First-principles data

formula	functional	volume of the conventional unit cell [Å³]	number of atoms in the cell
Lu₂CdS₄ thiospinel	r2SCAN	1359	56